Calculated properties

crystal; space group; experimental value; functional; result
Ti2TaAl; Cmcm; -; r2SCAN; "Ti 3d orbital occupancy per atom 2.9; occupied Ti 3d band centre relative to E_F -1.35 eV; Ta 5d orbital occupancy per atom 4.2; occupied Ta 5d band centre relative to E_F -1.53 eV; Al 3p orbital occupancy per atom 2.6; occupied Al 3p band centre relative to E_F -2.43 eV"
spinel zinc aluminum selenide; -; ZnAl2Se4 (I-4): band gap 3.68 eV (single crystal, 10 K, direct, from A exciton series limit, E||c, excitonic reflection spectra); r2SCAN; computed minimum vertical gap between the valence and conduction bands 2.19 eV
Hf3MnPt12; #123; -; r2SCAN; "calculated density 19.23 g/cm3; decomposition energy (negative if stable) -2 meV per atom; energy of cohesion 6.66 eV atom⁻¹; D(E_F) 0.43 per eV per atom"
TaFeSi2; Immm; -; r2SCAN; "PDOS(E_F) of tantalum 5d orbitals per eV per atom of Ta 0.49; PDOS(E_F) of iron 3d orbitals per eV per atom of Fe 0.64; PDOS(E_F) of silicon 3p orbitals per eV per atom of Si 0.098"
Mg6In2N; #225; -; r2SCAN; compression modulus 55 GPa
GeSi7; R3m; -; BEEF-vdW; V/N 20.8 A^3/atom
KLiPuBr5; #15; -; r²SCAN+rVV10; "electron effective mass m_n* (density of states) 12 m_0; effective conduction band density of states (300 K) 1e+21 cm^-3; E(next same-spin CB) − E(lowest CB) 0.00 eV; energy of the opposite-spin conduction band minimum above the CBM 1.65 eV; hole density-of-states effective mass 23 m_0; hole effective density of states (Nv) at 300 K 2.9e+21 cm^-3"
scolecite (CaAl2Si3O10·3H2O); -; -; r2SCAN; effective hole mass parallel to a 3.8 m_0